First-principles data

According to evGW0@r²SCAN, Pb2ZnSSe2 (Cmc21) has a theoretical direct band gap of 2.167 eV.
According to rev-vdW-DF2, SrCu2SiS3Se (P1) has a theoretical direct band gap of 1.459 eV.
According to r²SCAN+D3(BJ), GaAlN2 (P-3m1) has a theoretical direct band gap of 2.817 eV.
According to HSE06+D3(BJ), a sheet of MgSn7O8 (Amm2) (2 layers) has a theoretical direct band gap of 2.233 eV.
According to QSGW, CaBi<sub>2</sub>HfO<sub>6</sub> (R3, rhombohedral) has a theoretical direct band gap of 5.420 eV.
At the OFR2 level, ZnZrF<sub>6</sub> (P-31c, trigonal) shows a theoretical direct band gap of 5.901 eV.
At the HSE06 level, Be<sub>2</sub>C<sub>3</sub> (Pnnm, orthorhombic) shows a theoretical direct band gap of 3.075 eV.
At the LC-ωPBE level, Al<sub>4</sub>InNPAs<sub>3</sub> (Cm, monoclinic) shows a theoretical direct band gap of 6.220 eV.
At the RS-DDH level, AcKSe<sub>2</sub> (R-3m, rhombohedral) shows a theoretical direct band gap of 4.139 eV.
According to HSE06, CsAgBr2 (P4/nmm) has a theoretical direct band gap of 3.541 eV.
At the rVV10 level, K₂ThBr₆ (P3̄1m, No. 162) ([112̄0] axis strained uniaxially by -1%) shows a theoretical direct band gap of 3.850 eV.
At the MVS level, InSb2S (P-1) (on the lattice of InSb2Se) shows a theoretical direct band gap of 1.334 eV.